DFT results

We ran r2SCAN+SOC on Cl4 Hg1 Pb1 Tl2 in C2/m (remark: doubtful: it includes the strain energy of another functional's geometry) and found that its formation energy is -1.00 eV per atom.
When Al3 As3 B5 Sb5 in P3m1 is calculated with DFT (r2SCAN), the formation energy is 0.22 eV per atom.
When Ge2 Ru2 Zr1 in I4/mmm is calculated with MACE-MPA-0 (machine-learned potential), the formation energy is -0.41 eV per atom.
We ran r2SCAN+rVV10 on barium diselenide in Cm and found that its formation energy is -1.50 eV per atom.